DFT results

| formula | theory | work of separation [J/m^2] | d_min (film–substrate) [angstrom] | interfacial dipole [eV] |
|---|---|---|---|---|
| monoclinic Zn₂V₂O₇(110) on monoclinic BaO₂H₂(001) | r2SCAN+rVV10 | 1.13 | 1.83 | 2.08 |